Simulation summary

| crystal | symmetry | theory | result |
|---|---|---|---|
| AgPb2HgO6 | Cmmm | DFT-r2SCAN | unit-cell volume 290.6 Å³; number of atoms in the cell 20 |
| Nb$_{5}$Cr intermetallic | Cmmm, no. 65 | r2SCAN-L | unit-cell volume 204.6 Å³; number of formula units Z 2 |
| MgCdHgTe$_{3}$ (magnesium cadmium mercury telluride) | Imm2, no. 44 | DFT-PBEsol | unit-cell volume 408.9 Å³; number of atoms in the cell 12 |
| hcp Nb | P63/mmc | DFT-PBE | unit-cell volume 37.11 Å³; number of atoms in the cell 2 |
| MoSi2-type Au$_{2}$Al | I4/mmm, no. 139 | EAM (force field) | unit-cell volume (Z = 2) 104.2 Å³ |
| Ba$_{3}$Y$_{4}$O$_{9}$ (barium yttrium oxide) | R$\bar{3}$, no. 148 | MACE-MPA-0+D3(BJ) (machine-learned potential) | unit-cell volume (hexagonal axes, Z = 3) 829.5 Å³ |
| BaPd$_{2}$Cu$_{3}$ intermetallic | P6/mmm, no. 191 | DFT-r2SCAN | unit-cell volume (6 atoms) 106.0 Å³ |
| Ni$_{2}$Ge$_{3}$O$_{8}$ | P2$_{1}$/c, no. 14 | r2SCAN+U | unit-cell volume (26 atoms) 286.3 Å³ |